Computed values

Li2TiMoO6 (space group P4/mmm, tetragonal) by PBEsol+U → unit cell volume (10 atoms) 113.9 Å³, volume per atom 11.39 Å³
B2Se3 (space group P3121) by r2SCAN+rVV10 → unit cell volume (15 atoms) 320.4 Å³, volume per atom 21.36 Å³
Ba4MnPu3O12 (space group Fmm2, orthorhombic) by DFT-r2SCAN → volume of the unit cell (80 atoms) 1271 Å³, volume per atom 15.89 Å³
Co2NiPtCu6 (space group Pm) by DFT-PBEsol → unit cell volume 115.0 Å³, number of atoms in the cell 10
ScPtPdIn (space group Imm2, orthorhombic) by DFT-HSE06 → unit cell volume 140.0 Å³, number of formula units Z 2
W2Nb3C5 (space group P-6m2, hexagonal) by DFT-r2SCAN → cell volume (Z = 1) 110.8 Å³
Mg4I3Br5 (space group Cm, monoclinic) by PBE+D3(BJ) → cell volume V 703.6 Å³, number of atoms in the cell 24
RbKZnTe (space group F-43m, cubic) by PET-MAD-S 1.6 (machine-learned potential) → cell volume 599.3 Å³, number of formula units Z 4, volume per atom 37.46 Å³
Mn3PtCu2Sb3 (space group P3m1) by PET-OMat-S (machine-learned potential) → unit cell volume 175.5 Å³, number of formula units Z 1, volume per atom 19.50 Å³
NaTaS3 (space group Cmcm, orthorhombic) by DFT-r2SCAN → unit cell volume 389.2 Å³, number of formula units Z 4, volume per atom 19.46 Å³
Sc5Ga3 (space group P6_3/mcm, hexagonal) by r2SCAN0 → unit cell volume (Z = 2) 338.4 Å³
Ac3US7 (space group Cmcm) by r2SCAN+rVV10 → unit-cell volume 1271 Å³, number of formula units Z 4